With r²SCAN, we obtain for ordered MgGeAs1.5P0.5 [C2] a G-modulus of 31 GPa and an elastic modulus (E) of 79 GPa.
With r²SCAN, we obtain for Ba2SiO2S2 [P21/m] a G-modulus of 23.3 GPa, an elastic modulus (E) of 59.5 GPa, a Poisson's ratio ν of 0.28, a density of 4.28 g/cm³, a bulk modulus −V(∂P/∂V) of 43.6 GPa and an elastic anisotropy index Aᵁ of 0.40.
With r²SCAN+U, we obtain for CuMnPdO4 [Imma] a G-modulus of 48.6 GPa, an elastic modulus (E) of 133 GPa, a Poisson's ratio ν of 0.37, a density of 6.25 g/cm³, a bulk modulus −V(∂P/∂V) of 164 GPa and an elastic anisotropy index Aᵁ of 0.48.
With r²SCAN, we obtain for K2CuVSe2S2 [Fdd2] a G-modulus of 11 GPa and an elastic modulus (E) of 29 GPa.
With r²SCAN, we obtain for HfMo2 [P63/mmc] a G-modulus of 68 GPa and an elastic modulus (E) of 184 GPa.
Calculations on ordered TiPdCuIn0.5Al0.5 [P-4m2] with r²SCAN yield a G-modulus of 47.3 GPa, an elastic modulus (E) of 129 GPa, a Poisson's ratio ν of 0.36, a density of 8.01 g/cm³, a bulk modulus −V(∂P/∂V) of 152 GPa and an elastic anisotropy index Aᵁ of 3.9.
Calculations on FeIrAs4 [P2/m] with r²SCAN yield a G-modulus of 107 GPa, an elastic modulus (E) of 258 GPa, a Poisson's ratio ν of 0.21, a density of 9.24 g/cm³, a bulk modulus −V(∂P/∂V) of 141 GPa and an elastic anisotropy index Aᵁ of 0.95.
With r²SCAN, we obtain for Hf2ZrAlN [Cmcm] a G-modulus of 105 GPa, an elastic modulus (E) of 258 GPa, a Poisson's ratio ν of 0.23, a density of 9.62 g/cm³, a bulk modulus −V(∂P/∂V) of 157 GPa and an elastic anisotropy index Aᵁ of 0.22.